Computed values

r2SCAN run on body-centered cubic Ag3PO4(211) surface, 2 O termination above Ag, from the bulk band edges finished: surface electron affinity = 5.8 eV
HSE06 run on Ge3 Mg2 O8(111) surface [C2/m], O termination above GeO, from the bulk band edges finished: surface electron affinity = 3.5 eV
LDA run on α-MgCl2 [R-3m], sheet, 1 layer finished: surface electron affinity = 3.0 eV
HSE06 run on Au1 Bi3 O6(10-1) surface [P2/m], half a plane of Bi termination above 2 O, from the bulk band edges finished: surface electron affinity = 3.5 eV
r2SCAN run on cubic Sr2Si(331) surface [Fm-3m], Sr termination above Si, from the bulk band edges finished: surface electron affinity = 2.4 eV
HSEsol run on Cd1 O4 U1(010) surface [Cmmm], 3.5 Å thick film finished: surface electron affinity = 3.9 eV
optB88-vdW run on Br1 H1 I1 Y1 [P63mc], isolated sheet, 3 ML (remark: doubtful) finished: surface electron affinity = 2.8 eV
HSE06 run on Mg1 O6 Pb2 W1(210) surface [Fm-3m], half a plane of Pb2O2 termination above MgWO4, from the bulk band edges finished: surface electron affinity = 3.0 eV
HSE06 run on BaSrTi2O6 [I4mm], (110) surface, ending in Ti2O4 over BaSrO2, from the bulk band edges finished: surface electron affinity = 3.9 eV
r2SCAN run on Al1 Cu4 Ga3 Se8(001) surface [P1], Cu termination above Se, Cu, Se and Al, from the bulk band edges finished: surface electron affinity = 4.3 eV
r2SCAN run on Cu1 La1 S1 Te1(010) surface [P21/c], S termination above Cu, from the bulk band edges finished: surface electron affinity = 4.5 eV
r2SCAN run on RbK2PdF5 [P4/mbm], (100) surface, ending in K over 2 F, from the bulk band edges finished: surface electron affinity = 2.8 eV
PBEsol run on K1 Rb1 Se5(010) surface [Cm], 12.6 Å thick film finished: surface electron affinity = 3.7 eV
HSE06 run on Na2Li2B2O5 [Cmcm], (001) surface, ending in half a plane of NaO over B, from the bulk band edges finished: surface electron affinity = -0.6 eV
r2SCAN+U run on F5 Mo1 Zn1(001) surface [C2/c], half a plane of ZnF termination above F, from the bulk band edges finished: surface electron affinity = 4.7 eV
HSE06 run on ThPtSn [F-43m], (111) surface, ending in Th over Pt, from the bulk band edges finished: surface electron affinity = 1.7 eV
r2SCAN run on ordered PbS0.25Se0.75(010) surface [C2/m], 8.6 Å thick film finished: surface electron affinity = 3.3 eV
vdW-DF2 run on Cl1 O3 Sc1 Sr2(100) surface [P4/nmm], 10.2 Å thick film finished: surface electron affinity = 1.5 eV
HSE06 run on B2 Co3 O6(011) surface [Pnnm], O termination above CoO, from the bulk band edges finished: surface electron affinity = 2.3 eV
PBEsol run on S4 Sn1 Ti1(110) surface [Imma], 5.0 Å thick film finished: surface electron affinity = 5.3 eV
r2SCAN run on AgCuIn2S4 [I-4], (110) surface, ending in S over AgIn, from the bulk band edges finished: surface electron affinity = 5.0 eV
HISS run on Fe1 Pt1 Sb2 Ti2(110) surface [I-42d], 6.4 Å thick film finished: surface electron affinity = 4.0 eV
HSE06 run on Hg2Zn3Te5 [Cm], (010) surface, 6.6 Å film finished: surface electron affinity = 3.6 eV
r2SCAN+rVV10 run on I1 La1 O1(001) surface [P4/nmm], I termination above La, from the bulk band edges finished: surface electron affinity = 3.0 eV
r2SCAN+rVV10 run on C14H14CoN2O8(001) surface [P-1], half a plane of O termination above H, from the bulk band edges finished: surface electron affinity = 5.3 eV
r2SCAN run on cassiterite (SnO2), (100) face, O termination above Sn, from the bulk band edges finished: surface electron affinity = 6.6 eV [experiment: SnO2 (P42/mnm): surface electron affinity = 4.5 eV]
HSE06 run on H6 K2 O10 Se1 Te1(111) surface [C2/c], KH2 termination above K, from the bulk band edges finished: surface electron affinity = 1.9 eV
HSE06 run on Na3GaF6 [P21/c], (10-1) surface, ending in F over F, from the bulk band edges finished: surface electron affinity = 1.4 eV
r2SCAN run on ordered Mg0.25Zn0.75F2(110) surface [Cm], F termination above F and Zn, from the bulk band edges finished: surface electron affinity = 3.6 eV
r2SCAN run on B2 C2 Ca1(103) surface [I4/mcm], BC termination above Ca, from the bulk band edges finished: surface electron affinity = 3.1 eV
r2SCAN run on Ba4HfRu3O12 [R-3m], (0001) surface, ending in Ru over Ba, from the bulk band edges finished: surface electron affinity = 3.8 eV
r2SCAN+rVV10 run on Cu1 P1 S4 Sr1(112) surface [I-4], S termination above 2 S, from the bulk band edges finished: surface electron affinity = 3.0 eV